We ran DFT (r2SCAN) on a substitutionally disordered alloy of RuSi0.891Ge0.109 (space group P213) and found that its average volume per atom is 13.2 Å³ per atom.